Task: estimate the r2SCAN result for orthorhombic Ag$_{2}$ZnGeSe$_{4}$ (#31).
Answer: unit cell volume 397.0 Å³, number of formula units Z 2 and volume per atom 24.81 Å³

Q: What does PET-OMat-S (machine-learned potential) give for tetragonal LiAg$_{2}$NbSe$_{4}$ (#111)?
A: The unit cell volume is 243.9 Å³, the number of formula units Z is 1 and the volume per atom is 30.48 Å³.

Task: estimate the HSE06+D3 result for monoclinic PtSnSe$_{4}$ (#13).
Answer: unit cell volume 269.9 Å³ and number of formula units Z 2

Q: What does PBE give for monoclinic NbAsI (#8)?
A: The unit cell volume is 464.6 Å³ and the number of formula units Z is 6.

Q: What does r2SCAN+rVV10 give for monoclinic TaRuCoPt (#10)?
A: The unit cell volume (4 atoms) is 55.19 Å³.

Task: estimate the r2SCAN+SOC result for orthorhombic WRu$_{2}$Cu (#63).
Answer: unit cell volume (Z = 4) 218.2 Å³ and volume per atom 13.64 Å³

Task: estimate the r2SCAN+U result for monoclinic Ca$_{4}$ZnFe$_{3}$Si$_{8}$O$_{24}$ (#3).
Answer: unit cell volume 450.4 Å³ and number of atoms in the cell 40

Q: What does r2SCAN+D4 give for monoclinic Li$_{3}$Zr$_{2}$Ir$_{4}$Te$_{12}$ (#10)?
A: The unit cell volume (Z = 2) is 1018 Å³.

Q: What does r2SCAN+U give for triclinic Cu$_{2}$Mn(PO$_{4}$)$_{2}$ (#1)?
A: The unit cell volume is 148.1 Å³ and the number of formula units Z is 1.

Task: estimate the r2SCAN+D3(BJ) result for orthorhombic Hg$_{3}$ZnS$_{2}$Te$_{2}$ (#25).
Answer: unit cell volume 225.9 Å³ and number of formula units Z 1

Q: What does PBE0 give for brown phase BaNd$_{2}$CuO$_{5}$?
A: The unit cell volume is 262.1 Å³, the number of formula units Z is 2 and the volume per atom is 14.56 Å³.

Q: What does PBEsol give for trigonal PtAuPb$_{2}$ (#164)?
A: The unit cell volume (4 atoms) is 93.65 Å³.

Task: estimate the r2SCAN result for Rb3SrPb2F9 (P-3m1).
Answer: unit cell volume (15 atoms) 328.5 Å³

Task: estimate the PBEsol result for orthorhombic FeCo$_{2}$Rh (#25) (remark: not the ground state).
Answer: unit cell volume (Z = 1) 45.99 Å³ and volume per atom 11.50 Å³

Q: What does PBEsol give for tetragonal CaCo$_{4}$In$_{6}$ (#121)?
A: The unit cell volume (Z = 2) is 416.3 Å³.

Q: What does r2SCAN give for monoclinic Na$_{2}$HgSiS$_{3}$Te (#8)?
A: The unit cell volume (16 atoms) is 408.2 Å³.